{"formula": "Ba3Zn2In3", "sg": "C2/m", "xc": "r²SCAN", "states at the Fermi level [per eV per atom]": 0.51}
{"formula": "Hf2CrMn3", "sg": "R-3m", "xc": "r²SCAN", "sizes of spin moments (with spin-orbit coupling, Hf) [μB]": 0.48, "sizes of spin moments (with spin-orbit coupling, Cr) [μB]": 2.60, "sizes of spin moments (with spin-orbit coupling, Mn) [μB]": 2.70, "net spin moment (with spin-orbit coupling) [μB per formula unit]": 3.57}
{"formula": "As4 Cr1 V1", "sg": "Cm", "xc": "r²SCAN", "mean Bader basin volume (V) [Å³]": 9.8, "mean Bader basin volume (Cr) [Å³]": 10.5, "mean Bader basin volume (As) [Å³]": 19.2}
{"formula": "ErSb (100) [Fm-3m]/BaZrO3 (100) [Pm-3m] interface", "xc": "r2SCAN+rVV10 with HSE06 band edges", "remark": "this method failed a lab check: a barrier's change between two metals on one substrate; 4f levels left out", "electron barrier [eV]": 0.24, "hole barrier [eV]": 4.44}
{"formula": "K2TeSOF4", "sg": "Cm", "xc": "r²SCAN", "electron effective mass [electron masses]": 1.02}
{"formula": "ZrTaFe", "sg": "Imma", "xc": "r²SCAN", "elastic constant (C11) [GPa]": 256, "elastic constant (C12) [GPa]": 96.6, "elastic constant (C13) [GPa]": 96.0, "elastic constant (C22) [GPa]": 263, "elastic constant (C23) [GPa]": 124, "elastic constant (C33) [GPa]": 195}
{"formula": "MoTlOCl4", "sg": "C2", "xc": "TASK", "hole mass (harmonic mean over directions) [m_e]": 1.213, "largest spin moment on one atom [μB]": 0.953}
{"formula": "Cu2 Ni1 Sc3", "sg": "Cmmm", "case": "ε_biax = -3% in the (001) plane", "xc": "r²SCAN", "lowest optical phonon at the zone centre (negative if imaginary) [cm⁻¹]": 59.53}
{"formula": "Sc2Co2CuZn5", "sg": "P4/mbm", "xc": "r²SCAN", "theoretical band gap [eV]": 0.00}
{"formula": "C6H6KLiO7", "sg": "P-1", "xc": "r2SCAN+rVV10", "exfoliation energy without relaxing the layer [meV/Å²]": 16.1, "layer spacing in the crystal [Å]": 10.41, "shortest contact between layers [Å]": 2.30}
{"formula": "Ca1 O6 Sr2 Ta1", "sg": "C2/m", "xc": "r²SCAN", "theoretical band gap with spin-orbit coupling [eV]": 0.00}
{"formula": "Ho2 Mo3 Si4", "sg": "P21/c", "xc": "r²SCAN", "reflectance (450 nm) [%]": 47, "reflectance (550 nm) [%]": 48, "reflectance (633 nm) [%]": 49, "reflectance (650 nm) [%]": 49}
{"formula": "RbKAu4As2", "sg": "I-4", "xc": "r2SCAN+rVV10", "nearest neighbours (Au–As) [Å]": 2.43, "nearest neighbours (K–Au) [Å]": 3.59, "nearest neighbours (Rb–Au) [Å]": 3.61}
{"formula": "Ag1 O8 V3", "sg": "P-3m1", "xc": "r²SCAN", "volume [Å³ per atom]": 13.6}
{"formula": "Cu3 Fe4 O12 Yb1", "sg": "Im-3", "xc": "HSE06", "sizes of the largest moments within atomic spheres (Fe) [μB]": 3.97, "sizes of the largest moments within atomic spheres (Yb) [μB]": 0.99}
{"formula": "Ba1 I1 Lu1 O6", "sg": "P312", "xc": "WC", "formation energy [eV per atom]": -2.00}